First-principles data

| Crystal | Space group | Theory | Result |
|---|---|---|---|
| YSi2 | P6/mmm | GGA-PBEsol | unit cell volume 55.81 Å³; number of atoms in the cell 3 |
| Li2AgCl3 | Immm | GGA-PBEsol | unit cell volume (12 atoms) 215.1 Å³ |
| Ca2Pb2Te3S | I4/mmm, No. 139 | HSE06 hybrid DFT | cell volume 506.5 Å³; number of atoms in the cell 16 |
| Y2PdInSi4 | P4/mmm, No. 123 | PET-OMAD-S (machine-learned potential) | unit cell volume (Z = 1) 145.2 Å³; volume per atom 18.15 Å³ |